1. CoPtCu [No. 156]: PBEsol cell volume (3 atoms) 37.80 Å³
2. BaSrNiWO6 [No. 216]: PBEsol cell volume (40 atoms) 498.8 Å³